Calculated properties

Q: What does r²SCAN give for BaCaP4O12 (space group P21/c) (at 300 K)?
A: The single-grain lattice thermal conductivity κl (b axis, 100 nm grain) is 0.65 W/(m·K).

Q: What does r²SCAN give for ScSnNbO6 (space group No. 102) (T = 600 K)?
A: The grain-interior phonon thermal conductivity parallel to a at 100 nm grain size is 4.6 W/(m·K), the single-grain lattice thermal conductivity κl (b axis, 100 nm grain) is 4.6 W/(m·K) and the lattice contribution to the thermal conductivity along c within one grain of size 100 nm is 4.3 W/(m·K).

Q: What does r²SCAN give for Ca3ZnON2 (space group No. 123) (T = 600 K)?
A: The grain-interior phonon thermal conductivity parallel to a at 100 nm grain size is 3.3 W/(m·K), the single-grain lattice thermal conductivity κl (b axis, 100 nm grain) is 3.3 W/(m·K) and the lattice contribution to the thermal conductivity along c within one grain of size 100 nm is 3.8 W/(m·K).

Task: estimate the r²SCAN result for NaSr3Be3(BO3)3F4 (space group No. 160) (T = 300 K).
Answer: grain-interior phonon thermal conductivity parallel to a at 100 nm grain size 1.4 W/(m·K), single-grain lattice thermal conductivity κl (b axis, 100 nm grain) 1.4 W/(m·K) and lattice contribution to the thermal conductivity along c within one grain of size 100 nm 1.3 W/(m·K)

Task: estimate the r²SCAN+rVV10 result for Ag2SnTe2S (space group No. 36) (T = 300 K).
Answer: grain-interior phonon thermal conductivity parallel to a at 100 nm grain size 0.29 W/(m·K), single-grain lattice thermal conductivity κl (b axis, 100 nm grain) 0.36 W/(m·K) and lattice contribution to the thermal conductivity along c within one grain of size 100 nm 0.39 W/(m·K)

Q: What does r²SCAN+rVV10 give for CuPt2F12 (space group No. 2) (T = 300 K)?
A: The grain-interior phonon thermal conductivity parallel to a at 100 nm grain size is 1.9 W/(m·K), the single-grain lattice thermal conductivity κl (b axis, 100 nm grain) is 2.2 W/(m·K) and the lattice contribution to the thermal conductivity along c within one grain of size 100 nm is 1.1 W/(m·K).

Task: estimate the r²SCAN+rVV10 result for IrTe6Cl3 (space group No. 167) (T = 300 K).
Answer: grain-interior phonon thermal conductivity parallel to a at 100 nm grain size 0.47 W/(m·K), single-grain lattice thermal conductivity κl (b axis, 100 nm grain) 0.47 W/(m·K) and lattice contribution to the thermal conductivity along c within one grain of size 100 nm 2.6 W/(m·K)

Task: estimate the r²SCAN result for Ca5Ge2P6 (space group No. 55) (T = 600 K).
Answer: grain-interior phonon thermal conductivity parallel to a at 100 nm grain size 1.4 W/(m·K), single-grain lattice thermal conductivity κl (b axis, 100 nm grain) 0.96 W/(m·K) and lattice contribution to the thermal conductivity along c within one grain of size 100 nm 2.4 W/(m·K)